First-principles data

Task: estimate the r2SCAN+rVV10 result for AgHgSbSe2S (Cmc2_1).
Answer: cell volume (24 atoms) 613.4 Å³

Q: What does optB86b-vdW give for hexagonal WC (P-6m2)?
A: The cell volume is 20.95 Å³ and the number of atoms in the cell is 2.

Q: What does r²SCAN give for Cs6TeSO8F2 (F-43m)?
A: The cell volume is 1788 Å³ and the number of formula units Z is 4.

Q: What does r²SCAN give for LiYbW2O8 (P2/c)?
A: The cell volume is 286.6 Å³ and the number of formula units Z is 2.